Calculations on the magnesium cadmium selenide MgCd2Se3 in Cmc2_1, #36 with HISS yield a lowest zone-center optical phonon frequency (negative if imaginary) of 42.07 cm^-1.
Calculations on MgSi2C2 in P-6m2, #187 with DFT-HSE06 yield a p-type Fermi surface complexity factor calculated with the HSE06 hybrid functional of 19.3, a minimum effective mass of holes over all directions at the HSE06 level of 0.15 m0, a maximum effective mass of holes over all directions with the HSE06 hybrid functional of 2.10 m0, a minimum same-k energy spacing between the topmost valence band and the next near the valence band maximum in HSE06 of 1.95 eV, an assured hole Fermi surface complexity factor (HSE06) of 19.3 and an assured valence-band density of states effective mass at the HSE06 level of 2.80 m0.
With DFT-r2SCAN, we obtain for Bi2PbK7B15O30 in R32, #155 a nearest-neighbour B–O distance of 1.34 angstrom, a nearest-neighbour Bi–O distance of 2.34 angstrom, a nearest-neighbour Pb–O distance of 2.57 angstrom and a nearest-neighbour K–O distance of 2.75 angstrom.
Calculations on AgPdO5P in P-1, #2 with DFT-r2SCAN yield a first-order pressure coefficient of the electronic gap of -4.5 meV/GPa, a calculated ∂Eg/∂(ln V) of 0.43 eV, a calculated derivative of the smallest direct gap with respect to ln V of 0.71 eV, a log-log slope of magnetic moment versus volume of 0.36 and a B of 94.4 GPa.